At the HSE06 level, Cl migration by the interstitial mechanism in SiC (P63mc) (4H, charge +1) shows a barrier to migration along the (0 0 1) plane of 2.10 eV.